Simulation summary

| Compound | Space group | System | measured | Functional | Remark | Result |
|---|---|---|---|---|---|---|
| LiMoOsAl | F-43m | -2.4% biaxial strain in the (001) plane | - | HSE | - | lowest optical phonon at the zone centre (negative if imaginary) 179.9 cm⁻¹ |
| Ba2Zn4InGe3 | P-4m2 | - | - | r²SCAN | - | permittivity at 633 nm (ε1) 6.5; permittivity at 633 nm (ε2) 19 |
| SnCd3Rb4Br12 | Im-3m, no. 229 | 119Sn Mössbauer parameters | - | r2SCAN+rVV10 | - | isomer shift against CaSnO3 or SnO2 (Sn) 4.02 mm/s; quadrupole splitting (Sn) 0.00 mm/s |
| Au5Si2Bi2 | P-1, no. 2 | - | - | r²SCAN | - | nearest neighbours (Au–Si) 2.40 Å; nearest neighbours (Au–Bi) 3.06 Å |
| K6NaGeVO8 | P-1 | - | - | HSE | - | energy of formation -1.92 eV/atom |
| Mn2CoSr4O9 | P1, no. 1 | - | - | r2SCAN+U | - | highest phonon frequency 721 cm-1; highest longitudinal phonon frequency at gamma 719 cm-1; mean phonon frequency 316 cm-1; Debye temperature of the mean phonon frequency 606 K; widest phonon gap 0 cm-1; zero point energy 58.7 meV/atom |
| AgBaB9O15 | R3c, no. 161 | at 300 K | - | r²SCAN | - | cubic forces at classical thermal displacements percent of harmonic 12 |
| BaCaTaN3 | Cmcm | electrons | - | HSE06 + SOC | - | highest power factor over relaxation time (with a coefficient of at least 100 microvolt per K, 600 K) 18 ×10¹⁰ W/(m K² s) |
| AgYCaTe3 | Cmcm, no. 63 | - | - | GGA-PBEsol | doubtful | static permittivity 21.5 |
| amorphous Si34Ge33Se33 | - | - | - | r²SCAN | a learned potential made the glass | static dielectric constant 13.124 |
| Tm2Ti2O7 | Fd-3m | - | density = 7010 kg/m³ | r²SCAN | - | shear modulus 115 GPa; Young's modulus 292 GPa; Poisson ratio 0.27; density 7.26 g/cm³; hydrostatic bulk modulus 212 GPa; universal anisotropy index 0.04 |
| PtCu4O5 | P42/m, no. 84 | - | - | r2SCAN+U+rVV10 | - | energy above competing phases 1 meV/atom |
| C18H20Cl6N2Si2 | P-1, no. 2 | - | - | r2SCAN+rVV10 | - | bulk modulus 10 GPa |
| La2O2Se | P-3m1 | (10-10) surface, ending in half a plane of Se over LaO, from the bulk band edges | - | r²SCAN | - | surface ionization energy 5.54 eV |
| Hg2MgSe3 | Imm2, no. 44 | - | - | r2SCAN + SOC | The undoped crystal's own electrons and holes change the coefficient by 10 μV/K or more up to 10¹⁸ per cm³ at 600 K and up to 10¹⁹ at 900 K, and the second set's often at heavier doping and lower temperature too. Those values, of which some even have their sign reversed, hang on the gap, and on giving electrons and holes the same relaxation time. r2SCAN usually makes a gap too narrow. HSE06 gives these bands a gap of 0.88 eV | undoped conductivity over relaxation time (c, 300 K) 0.00015 ×10¹⁸ per Ω m s; undoped conductivity over relaxation time (c, 600 K) 0.039 ×10¹⁸ per Ω m s; undoped conductivity over relaxation time (c, 900 K) 0.31 ×10¹⁸ per Ω m s |
| Fe2Y6Ge | Immm, no. 71 | - | - | r²SCAN | - | net moment 0.00 μB/atom |